| compound | space group | theory | energy above the hull (EAH) [meV atom⁻¹] | E_coh [eV/atom] | N(EF) [per eV per atom] | bare electronic specific heat coefficient γ [mJ/(mol K²)] | volumetric mass density [g/cm³] |
|---|---|---|---|---|---|---|---|
| Sr2Rh5InSi2 | #127 | r2SCAN | 45 | 4.96 | 0.31 | 7.3 | 8.14 |